At the BLYP level, HfIr in P4/mmm shows a volume of the unit cell of 36.49 Å³, a number of atoms in the cell of 2 and a volume per atom of 18.25 Å³. According to PBEsol, MgB2Se3S in Cm has a conventional cell volume (Z = 2) of 266.3 Å³. At the r2SCAN+rVV10 level, ULi2F8 in I4/m shows a cell volume of 274.8 Å³ and a number of atoms in the cell of 22. At the PBEsol level, GePb4C5 in R3m shows a cell volume (hexagonal axes) of 513.3 Å³ and a number of atoms in the cell of 30. According to r2SCAN+rVV10, In4PtRh3 in Im-3m has a volume of the conventional unit cell (Z = 2) of 265.9 Å³ and a volume per atom of 16.62 Å³. According to MACE-MPA-0 (machine-learned potential), chromium disilicide (CrSi2) in Fm-3m has a unit-cell volume of 164.3 Å³ and a number of formula units Z of 4. According to r2SCAN, MgZrNi4 in F-43m has a cell volume (Z = 4) of 314.9 Å³. At the r2SCAN+U+rVV10 level, Ag3NiBr8 in C2/m shows a unit cell volume of 632.9 Å³ and a number of atoms in the cell of 24. According to SevenNet-0 (machine-learned potential), Bi2OS2 in Ibam has a volume of the unit cell (20 atoms) of 445.1 Å³. At the r2SCAN+SOC level, Mo2CaBaN2 in P-4m2 shows a conventional cell volume of 114.3 Å³ and a number of atoms in the cell of 6. At the PBEsol level, ordered Ti3In0.5Ga0.5 in P-6m2 shows a conventional cell volume (8 atoms) of 133.0 Å³. At the r2SCAN+D3(BJ) level, Hf2O in Pnnm shows a unit cell volume (6 atoms) of 90.49 Å³. At the LDA level, InGa3P3Sb in P3m1 shows a cell volume V of 184.0 Å³, a number of formula units Z of 1 and a volume per atom of 23.00 Å³. At the r2SCAN+rVV10 level, K3BeZr6Cl15 in C2/c shows a volume of the unit cell (100 atoms) of 2577 Å³. At the r2SCAN level, PrMg2 in I41/amd shows a unit cell volume (Z = 4) of 341.8 Å³. According to r2SCAN, Li2PdRhF8 in Cmmm has a volume of the conventional unit cell (24 atoms) of 271.0 Å³. According to PBE, Sc3InN4 in Pmm2 has a volume of the conventional unit cell of 111.4 Å³ and a number of formula units Z of 1. At the r2SCAN+rVV10 level, InCu5Te4 in P3m1 shows a unit cell volume of 233.1 Å³ and a number of atoms in the cell of 10. At the PBEsol level, lutecium (Lu) in P63/mmc shows a unit cell volume of 55.05 Å³ and a number of atoms in the cell of 2. At the PBEsol level, BeZnCd2S4 in P-42m shows a conventional cell volume of 162.2 Å³ and a number of formula units Z of 1. According to r2SCAN, Sr4Au3Zn in Pmm2 has a cell volume (Z = 1) of 238.8 Å³. At the SG4 level, Ni2Pd2TiZr2As4 in Pm shows a unit-cell volume of 178.0 Å³ and a number of atoms in the cell of 11. At the r2SCAN+rVV10 level, Nb2O3F3 in R-3m shows a unit-cell volume (hexagonal axes, 24 atoms) of 372.2 Å³. According to SevenNet-l3i5 (machine-learned potential), copper tantalum sulfide (Cu3TaS4) in P-43m has a volume of the conventional unit cell of 147.4 Å³ and a number of atoms in the cell of 8.